Calculated properties

crystal & method & result \\
\hline
Fm-3m CaF2(110) on Fddd Sc2S3(001) & r2SCAN+rVV10 & W_sep 0.852 J/m²; shortest distance across the interface 2.14 Å; interface dipole potential -2.88 eV \\
thorium(100) covered by zirconium silicon selenide (001) & r2SCAN+rVV10 & W_sep 1.89 J/m²; shortest distance across the interface 3.02 Å; contact potential V_c 1.32 eV \\